Calculations on BaIrRhO6 (P312) (-0.5% uniaxial strain along [0001]) with DFT-PBEsol yield a cell volume per atom of 14.6 Å³ per atom.